Computed values

With r2SCAN+D3(BJ), we obtain for Sc2GeI2 (space group R-3m) a cell volume V (hexagonal axes) of 423.2 Å³, a number of atoms in the cell of 15 and a volume per atom of 28.21 Å³.
With r²SCAN, we obtain for Cu<sub>2</sub>Hg<sub>2</sub>S<sub>3</sub>Te (space group #8) a unit cell volume of 369.7 Å³ and a number of formula units Z of 2.
With r²SCAN, we obtain for Pd15VSe32 (space group P-1) a volume of the unit cell (Z = 1) of 1009 Å³.
Calculations on In<sub>5</sub>ScN<sub>6</sub> (space group #115) with GGA-PBEsol yield a unit cell volume (Z = 1) of 183.5 Å³.
Calculations on GaN (space group #136) with Stillinger-Weber (force field) yield a unit cell volume (Z = 4) of 100.4 Å³.
Calculations on Pd2Ge (space group Pnma) with GGA-PBE yield a volume of the conventional unit cell of 186.9 Å³, a number of atoms in the cell of 12 and a volume per atom of 15.58 Å³.
Calculations on ScRhIrSi2 (space group P4/nmm) with r²SCAN yield a volume of the unit cell (Z = 2) of 155.1 Å³ and a volume per atom of 15.51 Å³.
With r2SCAN+D3, we obtain for LiGaO2 (space group Pna21) a volume of the conventional unit cell (Z = 4) of 169.1 Å³.
With HSEsol, we obtain for CdMg<sub>3</sub>S<sub>4</sub> (space group #6) a unit cell volume of 183.0 Å³ and a number of formula units Z of 1.
With r²SCAN, we obtain for gamma-Si<sub>3</sub>N<sub>4</sub> a unit cell volume (56 atoms) of 462.0 Å³ and a volume per atom of 8.250 Å³.
With MACE-MPA-0 (machine-learned potential), we obtain for TiLuSeO<sub>6</sub> (space group #149) a volume of the unit cell (Z = 1) of 108.1 Å³.
With r2SCAN0, we obtain for Pd<sub>8</sub>BrF<sub>15</sub> (space group #146) a unit cell volume (hexagonal axes, 72 atoms) of 943.9 Å³.
Calculations on GeSi<sub>2</sub>O<sub>6</sub> (space group #21) with PET-MAD-S 1.6 (machine-learned potential) yield a cell volume (18 atoms) of 261.3 Å³.
Calculations on CuBTe<sub>2</sub> (space group #33) with HSE06+D3 yield a conventional cell volume (Z = 4) of 331.4 Å³.
With GGA-PBEsol, we obtain for Zn3SSe2 (space group P3m1) a volume of the conventional unit cell (Z = 2) of 255.6 Å³ and a volume per atom of 21.30 Å³.
With r²SCAN, we obtain for Be<sub>5</sub>STe<sub>4</sub> (space group #160) a volume of the unit cell (hexagonal axes) of 629.1 Å³ and a number of atoms in the cell of 30.
With GGA-PBEsol, we obtain for Hf<sub>4</sub>ScN<sub>5</sub> (space group #87) a cell volume of 225.3 Å³ and a number of formula units Z of 2.
Calculations on ZnMg<sub>3</sub>Se<sub>4</sub> (space group #187) with MACE-MPA-0 (machine-learned potential) yield a unit cell volume of 197.9 Å³ and a number of formula units Z of 1.
With PBE+D3(BJ), we obtain for 3R-WS<sub>2</sub> a cell volume V (hexagonal axes) of 156.3 Å³, a number of formula units Z of 3 and a volume per atom of 17.36 Å³.
Calculations on Al<sub>2</sub>GaB<sub>3</sub>N<sub>6</sub> (space group #8) with vdW-DF-C09 yield a unit cell volume of 215.2 Å³ and a number of atoms in the cell of 24.
Calculations on W<sub>7</sub>BaO<sub>9</sub> (space group #123) with GGA-PBEsol yield a volume of the conventional unit cell of 202.1 Å³ and a number of formula units Z of 1.
Calculations on Au<sub>2</sub>Ag<sub>4</sub>NaRbS<sub>4</sub> (space group #12) with r²SCAN yield a volume of the conventional unit cell of 642.5 Å³ and a number of atoms in the cell of 24.
Calculations on In<sub>3</sub>PSb<sub>2</sub> (space group #156) with rev-vdW-DF2 yield a unit cell volume (6 atoms) of 194.4 Å³ and a volume per atom of 32.39 Å³.
Calculations on rock-salt HfC (space group #225) with GGA-PBE yield a unit cell volume of 101.1 Å³ and a number of atoms in the cell of 8.
Calculations on Co2Pt2NiAl (space group P4mm) with MACE-MPA-0 (machine-learned potential) yield a volume of the unit cell (Z = 1) of 77.76 Å³.
Calculations on Ti<sub>2</sub>Zr<sub>3</sub>HfN<sub>6</sub> (space group #164) with N12 yield a unit cell volume of 129.5 Å³ and a number of atoms in the cell of 12.
Calculations on LiBGeO<sub>4</sub> (space group #82) with GGA-PBEsol yield a unit-cell volume of 140.5 Å³, a number of formula units Z of 2 and a volume per atom of 10.04 Å³.
Calculations on GaKTe<sub>2</sub> (space group #122) with MS0 yield a cell volume (16 atoms) of 594.5 Å³.
Calculations on wurtsalt ZrZnN<sub>2</sub> (space group #156) with HSE06+D3 yield a unit-cell volume (Z = 1) of 47.60 Å³.
Calculations on Hg<sub>4</sub>BeS<sub>4</sub>Se (space group #160) with r²SCAN yield a unit-cell volume (hexagonal axes, 30 atoms) of 727.0 Å³.
Calculations on MgHgSe2 (space group Pm) with GGA-PBEsol yield a unit-cell volume of 330.1 Å³ and a number of formula units Z of 3.
With rev-vdW-DF2, we obtain for ZrHf<sub>4</sub>S<sub>10</sub> (space group #164) a conventional cell volume of 330.6 Å³ and a number of formula units Z of 1.